{"formula": "ordered NaHgGe0.5Sn0.5", "sg": "P-6m2", "xc": "SevenNet-l3i5 (machine-learned potential)", "remark": "doubtful: it relaxed to a cell whose proportions differ from the given one's by over 8%", "lowest optical phonon at the zone centre (negative if imaginary) [cm⁻¹]": -27.64}
{"formula": "InO8P2Y", "sg": "I-4m2", "case": "at 600 K", "xc": "DFT (r2SCAN)", "lattice thermal conductivity [W/(m K)]": 3.7, "isotopically pure lattice thermal conductivity [W/(m K)]": 3.7, "lattice thermal conductivity in 100 nm grains [W/(m K)]": 3.1, "lattice thermal diffusivity [mm²/s]": 1.2, "isochoric heat capacity [MJ/(m³ K)]": 3.13, "heat capacity weighted anharmonic linewidth percent of frequency": 3.3}
{"formula": "CrB-type BNb", "case": "-1.6% biaxial strain in the (001) plane", "xc": "PBEsol+DMFT", "largest lasting moment of a d shell in the paramagnet [μB]": 0.046, "largest instantaneous moment of a d shell [μB]": 1.680, "mass enhancement of the quasiparticles": 1.066}
{"formula": "Rb3CrH6", "sg": "Fm-3m", "case": "(110) surface, 9.3 Å film", "xc": "r2SCAN+rVV10", "surface electron affinity [eV]": 1.61}
{"formula": "Au2PdTa", "sg": "Pmmn", "xc": "vdW-DF", "calculated band gap [eV]": 0.00}
{"formula": "VMnSb", "sg": "F-43m", "xc": "DFT (r2SCAN)", "energy of formation [eV/atom]": -0.20}
{"formula": "MgSn2As2", "sg": "R-3m", "xc": "hybrid DFT (HSE06)", "calculated band gap [eV]": 0.00}
{"formula": "C2SnZr3 MAX phase", "xc": "DFT (r2SCAN)", "reflectance (450 nm) [%]": 45, "reflectance (550 nm) [%]": 50, "reflectance (633 nm) [%]": 51, "reflectance (650 nm) [%]": 51}